DFT-HSE06 gives C28H16Cu2F8N2O10 (space group P-1) a calculated minimum direct band gap of 4.24 eV.
DFT-HSE06 gives Ba2LaSbO6 (space group Fm-3m) a calculated minimum direct band gap of 5.83 eV, a calculated SOC-corrected band gap of 5.82 eV and a calculated Eg^dir (with SOC) of 5.82 eV.
HSE06+D3 predicts that Li₂SO₄·H₂O (space group P2₁) has a calculated minimum direct band gap of 7.87 eV.
r2SCAN+rVV10 predicts that Eu₂(C₄O₄)₂(C₂O₄)·4H₂O (space group P2₁/c) has a calculated minimum direct band gap of 0.12 eV.
r2SCAN+D4 predicts that EuCdGeSe₄ (space group Ama2) has a calculated minimum direct band gap of 0.18 eV. Measurements on EuCdGeSe4 (Ama2) find a band gap of 2.25 eV (orthorhombic).
DFT-HSE06 predicts that TiNb(PO4)3 (space group R3c) has a calculated minimum direct band gap of 4.59 eV and a calculated SOC-corrected band gap of 4.55 eV.
DFT-HSE06 gives K₂Mn₂US₆ (space group C2/m) a calculated minimum direct band gap of 0.09 eV.
r2SCAN+rVV10 predicts that LiSi₂As₃ (space group Cc) has a calculated minimum direct band gap of 1.07 eV.
r2SCAN+rVV10 predicts that Ba₃SiO (space group Imma) has a calculated minimum direct band gap of 0.17 eV.
GW (G₀W₀@r2SCAN) gives CdAl₄Sb₄S (space group R3m) a calculated minimum direct band gap of 1.56 eV, a spectral weight of the quasiparticle peak at the VBM of 0.78, a quasiparticle residue at the bottom of the conduction band of 0.79, a calculated SOC-corrected band gap of 1.36 eV and a calculated Eg^dir (with SOC) of 1.36 eV.
r2SCAN+U gives Ba₂CoNbO₆ (space group I4/mmm) a calculated minimum direct band gap of 1.54 eV.
DFT-HSE06 predicts that CaLaO(O₂)F (space group Cm) has a calculated minimum direct band gap of 5.40 eV.
DFT-HSE06 gives Rb₂Na₂PuSe₄ (space group C2/m) a calculated minimum direct band gap of 1.44 eV.
DFT-HSE06 predicts that Cs₂SrMnBr₆ (space group P3̄m1) has a calculated minimum direct band gap of 4.63 eV.
r2SCAN+U gives BiMn₂SnO₆ (space group P1) a calculated minimum direct band gap of 1.47 eV and a calculated SOC-corrected band gap of 1.40 eV.
DFT-HSE06 gives Cs3SbTe4 (space group Pnma) a calculated minimum direct band gap of 1.52 eV and a calculated SOC-corrected band gap of 1.36 eV.